Calculated properties

DFT-r2SCAN predicts that Sr2Pt3O8 (space group R-3m) (at 300 K) has a frequency at 50% cumulative lattice thermal conductivity for 100 nm grains of 83 cm⁻¹ and a frequency at 90% cumulative lattice thermal conductivity for 100 nm grains of 222 cm⁻¹.
r2SCAN+rVV10 with HSE06 band edges gives P on Se's site in ScSiSe3 (space group R-3) (in the growth that favours it most) an E_form at the VBM (q = +1) of 0.97 eV, an E_form at the VBM (q = 0) of 1.73 eV and an E_form at the VBM (q = -1) of 2.73 eV.
r2SCAN+rVV10 with HSE06 band edges gives V_Mg in ordered Mg0.5Hg0.5Se (space group P-4m2) (at the chemical potential limit most favorable to the defect) (remark: further charges may be stable) an E_form at the VBM (q = +4) of 0.97 eV, an E_form at the VBM (q = +2) of 0.82 eV, an E_form at the VBM (q = 0) of 1.74 eV, an E_form at the VBM (q = -1) of 2.44 eV and an E_form at the VBM (q = -2) of 3.25 eV.
Experimentally, Co on BN (cubic) has a work of adhesion of 0.178 J/m² (polycrystal, liquid metal, high pressure high temperature contact, from solidified droplets, wetting angle). r2SCAN+rVV10 gives Co(0001) on BN(0001) (layered boron nitride structure) (remark: this method failed its lab check) a work of separation of 0.48 J/m^2, a work of adhesion Wad (at most 2γ_metal) of 0.48 J/m^2 and a contact angle θ of 144 degrees.
DFT-r2SCAN predicts that Pt substituting for Ag in Pd5Au4Ag2 (space group P-1) (1 in 6) has a N(E) within ~0.4 eV of EF of 0.729 states/eV per atom.
DFT-r2SCAN predicts that Sn2CuHf6 (space group P-62m) has an average Bader volume per Hf atom of 18.3 Å^3, an average Bader volume per Cu atom of 20.7 Å^3 and an average Bader volume per Sn atom of 28.9 Å^3.
DFT-r2SCAN predicts that KY3F10 (space group Fm-3m) has an electron DOS effective mass of 1.1 m0, a NC (300 K) of 3e+19 per cm³, an energy offset of the second conduction band from the first of 0.93 eV, a hole mass of 19 m0, a m*_DOS,h of 23 m0 and a valence band effective density of states Nv at 300 K of 2.7e+21 per cm³.
DFT-HSE06 predicts that Cr_Mg in melt-quenched amorphous calcium-magnesium-silicon-oxygen (10 at.% Ca, 10 at.% Mg, 20 at.% Si and 60 at.% O) (mean across sites) (remark: this method missed its lab check; a learned potential made the glass; HSE06 spreads holes too much in silica) has an E_vert(+2→+1) referenced to the valence band maximum of 2.53 eV, a vertical charge transition level below the CBM, charge +2 to +1 of 3.20 eV, an E_vert(+1→0) referenced to the valence band maximum of 4.70 eV, a vertical charge transition level below the CBM, charge +1 to 0 of 1.03 eV, an E_vert(0→+1) referenced to the valence band maximum of 1.24 eV and a vertical charge transition level below the CBM, charge 0 to +1 of 4.51 eV.
DFT-r2SCAN predicts that In2Pd2CaBa (space group P-3m1) has a Bader partial charge averaged over Ba sites of 1.27 e, a Bader partial charge averaged over Ca sites of 1.35 e, a Bader partial charge averaged over Pd sites of -1.16 e and a Bader partial charge averaged over In sites of -0.15 e.
DFT-HSE06 predicts that neutral W_Se (site 2 of 4) in W3NbSe4Te4 (space group P3m1) (simulation box of 36 atoms) has a N(E) within ~0.4 eV of EF of 0.276 states/eV per atom.
r2SCAN with spin–orbit coupling gives orthorhombic SiP2 (space group Pbam) an intrinsic S at 900 K of -504 uV/K.
r2SCAN+U gives Ca2Mn2Si3O12 (space group I41/acd) a magnitude of CQ(Mn) of 28.4 MHz and a Mn NQR frequency ν_NQR (highest line) of 8.26 MHz.
r2SCAN+rVV10 gives ScY3Sb4 (space group P2/c) a plasma frequency of 2.20 eV, a root mean square (RMS) electron velocity on the Fermi surface of 6.63 ×10⁵ m/s, a product of electrical resistivity ρ and carrier mean free path λ of 69.7 ×10⁻¹⁶ Ω m², a smallest principal plasma frequency of 2.14 eV, a Drude plasma energy (maximum over directions) of 2.31 eV and a product of resistivity and electron mean free path along the most favourable axis of 63.6 ×10⁻¹⁶ Ω m².
DFT-r2SCAN gives niobium phosphide (space group I41md) a niobium 4d occupation number per atom of 4.3, a barycentre of the filled part of the Nb 4d band referenced to the Fermi energy of -2.84 eV, a phosphorus 3p occupation number per atom of 3.5 and a barycentre of the filled part of the P 3p band referenced to the Fermi energy of -3.91 eV.
DFT-r2SCAN predicts that Pd3CoCa5LiN2 (space group Pmm2) has a ΔEf of -0.67 eV/atom.
DFT-r2SCAN gives Ta3SbP6O24 (space group R3) a nearest-neighbour bond length d(P–O) of 1.49 angstrom, a nearest-neighbour bond length d(Ta–O) of 1.94 angstrom and a nearest-neighbour bond length d(Sb–O) of 2.20 angstrom.